DFT results

Calculations on tetragonal CeOBr [P4/nmm] with PBEsol+U yield a conventional cell volume (Z = 2) of 122.8 Å³.
Calculations on CuMnO2 [P4/mmm] with GGA-PBE yield a conventional cell volume of 42.11 Å³ and a number of atoms in the cell of 4.
With SCAN, we obtain for cubic LiGaGe [F-43m] a conventional cell volume (Z = 4) of 212.0 Å³.
Calculations on BaSc2HfO6 [P4/mmm] with GGA-PBEsol yield a conventional cell volume of 126.6 Å³ and a number of atoms in the cell of 10.
With r²SCAN, we obtain for rhombohedral calcium metagermanate (CaGeO3) [R-3c] a conventional cell volume (hexagonal axes, Z = 6) of 312.0 Å³ and a volume per atom of 10.40 Å³.
With optPBE-vdW, we obtain for orthorhombic Ti2VTa3Ge3 [Amm2] a conventional cell volume of 293.1 Å³ and a number of formula units Z of 2.
With HSE, we obtain for orthorhombic SiGe [Imm2] a conventional cell volume of 342.2 Å³, a number of formula units Z of 8 and a volume per atom of 21.39 Å³.
With HSE, we obtain for HgZnSeTe [Cc] a conventional cell volume of 461.5 Å³ and a number of atoms in the cell of 16.
With r²SCAN+rVV10, we obtain for rhombohedral barium hexafluoroplumbate (BaPbF6) [R-3] a conventional cell volume (hexagonal axes, 24 atoms) of 350.6 Å³.
With MACE-MPA-0 (machine-learned potential), we obtain for trigonal Ba9Bi2AsO3 [P-3m1] a conventional cell volume (Z = 1) of 508.0 Å³.
Calculations on CsSbP2O7 [P1] with r²SCAN yield a conventional cell volume (Z = 1) of 202.7 Å³.
With r²SCAN+rVV10, we obtain for Bi2NiS4 [R-3m] a conventional cell volume (hexagonal axes, 21 atoms) of 469.4 Å³.
Calculations on orthorhombic TaNiTe2 [Pmna] with r²SCAN+rVV10 yield a conventional cell volume (Z = 4) of 363.4 Å³.
With HSE, we obtain for tetragonal Ta2Ti2GeSi [P4mm] a conventional cell volume of 94.60 Å³ and a number of formula units Z of 1.
Calculations on rhombohedral GaAlN2 [R-3m] with PBE+D3(BJ) yield a conventional cell volume (hexagonal axes) of 106.9 Å³ and a number of atoms in the cell of 12.
With r²SCAN+rVV10, we obtain for rhombohedral Rb2HCl [R-3m] a conventional cell volume (hexagonal axes, Z = 3) of 370.7 Å³.
Calculations on rhombohedral Hf2Mn3Ir [R-3m] with r²SCAN yield a conventional cell volume (hexagonal axes) of 286.7 Å³ and a number of formula units Z of 3.
Calculations on monoclinic FeOCl·2H2O [P2/c] with r²SCAN+rVV10 yield a conventional cell volume (18 atoms) of 184.3 Å³.
With r²SCAN+rVV10, we obtain for tetragonal Mg2CdZnS4 [I-42m] a conventional cell volume of 355.8 Å³ and a number of formula units Z of 2.
Calculations on monoclinic Ge2STe [Pm] with PET-MAD-S 1.6 (machine-learned potential) yield a conventional cell volume of 107.0 Å³ and a number of formula units Z of 1.
Calculations on rhombohedral Zr5B6H4 [R-3m] with GGA-PBE yield a conventional cell volume (hexagonal axes, Z = 3) of 441.5 Å³ and a volume per atom of 9.810 Å³.
With r²SCAN, we obtain for L12 PdAu3 [Pm-3m] a conventional cell volume of 67.28 Å³ and a number of formula units Z of 1.
Calculations on tetragonal SrZnW2O8 [I-4] with GGA-PBEsol yield a conventional cell volume of 300.8 Å³ and a number of atoms in the cell of 24.
With r²SCAN, we obtain for FeCoP2 [P21/m] a conventional cell volume of 89.44 Å³ and a number of atoms in the cell of 8.
Calculations on monoclinic HfPd2Au6 [C2/m] with r²SCAN yield a conventional cell volume (Z = 2) of 308.3 Å³.
Calculations on La2Zr2SiO9 [C2/m] with SevenNet-l3i5+D3(BJ) (machine-learned potential) yield a conventional cell volume (Z = 4) of 775.6 Å³.
Calculations on orthorhombic LaAu2Pt3 [Cmmm] with GGA-PBEsol yield a conventional cell volume of 229.7 Å³ and a number of atoms in the cell of 12.
Calculations on tetragonal Pt10AlGaAs2 [I4/mmm] with GGA-PBEsol yield a conventional cell volume of 433.3 Å³ and a number of formula units Z of 2.
Calculations on trigonal TlCaSbCl6 [P312] with HSE yield a conventional cell volume (9 atoms) of 303.3 Å³.
With r²SCAN+U+rVV10, we obtain for FrTiBr3 [C2/m] a conventional cell volume of 660.8 Å³ and a number of atoms in the cell of 20.
With GGA-PBEsol, we obtain for γ-vanadium dihydride a conventional cell volume (Z = 4) of 72.21 Å³.
Calculations on orthorhombic Zr2IrCo [Cmcm] with MACE-MPA-0 (machine-learned potential) yield a conventional cell volume (16 atoms) of 283.2 Å³.